When Mg2Ag6Al (P42/mnm) is calculated with r2SCAN meta-GGA, the Ag 4d electron count per atom (filled states) is 9.8, the band center ε_4d − E_F of occupied Ag states is -5.32 eV, the Al 3p electron count per atom (filled states) is 3.0 and the band center ε_3p − E_F of occupied Al states is -3.34 eV.
When Sr2BiNbO6 (Pn-3) is calculated with r2SCAN meta-GGA, the Bi 6s electron count per atom (filled states) is 1.8, the VBM-referenced center of mass of the occupied Bi 6s partial DOS is -8.43 eV, the Bi 6p electron count per atom (filled states) is 1.3, the VBM-referenced center of mass of the occupied Bi 6p partial DOS is -4.88 eV, the Nb 4d electron count per atom (filled states) is 2.6 and the VBM-referenced center of mass of the occupied Nb 4d partial DOS is -4.65 eV.
When triclinic Np3MgK2O12 (P-1) is calculated with r²SCAN+U, the O 2p electron count per atom (filled states) is 4.5 and the VBM-referenced center of mass of the occupied O 2p partial DOS is -2.38 eV.
We ran r²SCAN+rVV10 on La6IrSe3S2 (C2/m) and found that its Se 4p electron count per atom (filled states) is 4.5, its band center ε_4p − E_F of occupied Se states is -4.16 eV, its S 3p electron count per atom (filled states) is 4.5 and its band center ε_3p − E_F of occupied S states is -4.59 eV.
We ran r2SCAN meta-GGA on orthorhombic GaRh5Zr2 (Pbam) and found that its Zr 4d electron count per atom (filled states) is 2.9, its band center ε_4d − E_F of occupied Zr states is -3.03 eV, its Rh 4d electron count per atom (filled states) is 8.3, its band center ε_4d − E_F of occupied Rh states is -2.57 eV, its Ga 4s electron count per atom (filled states) is 1.1 and its band center ε_4s − E_F of occupied Ga states is -7.28 eV.
When tetragonal spinel Mn2CoO4 is calculated with r²SCAN+U, the Co 3d electron count per atom (filled states) is 7.2, the VBM-referenced center of mass of the occupied Co 3d partial DOS is -3.14 eV, the Mn 3d electron count per atom (filled states) is 4.9, the VBM-referenced center of mass of the occupied Mn 3d partial DOS is -3.79 eV, the O 2p electron count per atom (filled states) is 5.1 and the VBM-referenced center of mass of the occupied O 2p partial DOS is -3.91 eV.
We ran r2SCAN meta-GGA on monoclinic SnZn2La8 (C2/m) and found that its Sn 5s electron count per atom (filled states) is 1.4, its band center ε_5s − E_F of occupied Sn states is -7.14 eV, its Sn 5p electron count per atom (filled states) is 2.8 and its band center ε_5p − E_F of occupied Sn states is -1.95 eV.
We ran r2SCAN meta-GGA on tetragonal W2AmNaO8 (I-4) and found that its Am 6d electron count per atom (filled states) is 1.1, its VBM-referenced center of mass of the occupied Am 6d partial DOS is -4.91 eV, its Am 5f electron count per atom (filled states) is 6.2, its VBM-referenced center of mass of the occupied Am 5f partial DOS is -0.45 eV, its W 5d electron count per atom (filled states) is 3.1 and its VBM-referenced center of mass of the occupied W 5d partial DOS is -5.50 eV.
When La3Pt2ZnIn3 (P-62m) is calculated with r2SCAN meta-GGA, the La 5d electron count per atom (filled states) is 2.2, the band center ε_5d − E_F of occupied La states is -2.49 eV, the La 4f electron count per atom (filled states) is 0.2, the band center ε_4f − E_F of occupied La states is -1.83 eV, the Pt 5d electron count per atom (filled states) is 8.9 and the band center ε_5d − E_F of occupied Pt states is -3.24 eV.
We ran r²SCAN+rVV10 on orthorhombic La3GeBi (Cmcm) and found that its La 5d electron count per atom (filled states) is 2.1, its band center ε_5d − E_F of occupied La states is -1.71 eV, its La 4f electron count per atom (filled states) is 0.1, its band center ε_4f − E_F of occupied La states is -1.39 eV, its Ge 4s electron count per atom (filled states) is 1.3 and its band center ε_4s − E_F of occupied Ge states is -7.83 eV.
We ran r2SCAN meta-GGA on Ta8Au (I4/mmm) and found that its Ta 5d electron count per atom (filled states) is 4.0, its band center ε_5d − E_F of occupied Ta states is -1.93 eV, its Au 5d electron count per atom (filled states) is 9.4 and its band center ε_5d − E_F of occupied Au states is -5.74 eV.
We ran r²SCAN+U on tetragonal WCrSr2O6 (I4/mmm) and found that its Cr 3d electron count per atom (filled states) is 4.1, its VBM-referenced center of mass of the occupied Cr 3d partial DOS is -4.29 eV, its W 5d electron count per atom (filled states) is 3.3, its VBM-referenced center of mass of the occupied W 5d partial DOS is -6.20 eV, its O 2p electron count per atom (filled states) is 5.1 and its VBM-referenced center of mass of the occupied O 2p partial DOS is -5.16 eV.
We ran r2SCAN meta-GGA on orthorhombic AlZn2La6 (Immm) and found that its Al 3p electron count per atom (filled states) is 2.1 and its band center ε_3p − E_F of occupied Al states is -1.33 eV.
We ran r2SCAN meta-GGA on Ti2TaCo3 (P4/mmm) and found that its Ti 3d electron count per atom (filled states) is 2.9, its band center ε_3d − E_F of occupied Ti states is -2.31 eV, its Ta 5d electron count per atom (filled states) is 4.2, its band center ε_5d − E_F of occupied Ta states is -2.71 eV, its Co 3d electron count per atom (filled states) is 7.7 and its band center ε_3d − E_F of occupied Co states is -2.70 eV.
When monoclinic CoCsF3 (C2/m) is calculated with r²SCAN+U, the Cs 5p electron count per atom (filled states) is 6.0, the VBM-referenced center of mass of the occupied Cs 5p partial DOS is -6.31 eV, the Co 3d electron count per atom (filled states) is 7.1, the VBM-referenced center of mass of the occupied Co 3d partial DOS is -2.25 eV, the F 2p electron count per atom (filled states) is 5.8 and the VBM-referenced center of mass of the occupied F 2p partial DOS is -3.42 eV.
We ran r2SCAN meta-GGA on trigonal Zr4As3P (P-3m1) and found that its Zr 4d electron count per atom (filled states) is 3.1, its band center ε_4d − E_F of occupied Zr states is -3.07 eV, its As 4s electron count per atom (filled states) is 1.5, its band center ε_4s − E_F of occupied As states is -11.57 eV, its As 4p electron count per atom (filled states) is 3.8 and its band center ε_4p − E_F of occupied As states is -3.62 eV.